Computed values

DD-PBE0 predicts that AgScBaS2Se [Cmcm] (under an applied pressure of 1 GPa) has a calculated direct band gap of 2.110 eV.
rVV10 gives an atomically thin sheet of USeO5 [P21/m] (2 monolayers) a calculated direct band gap of 2.065 eV.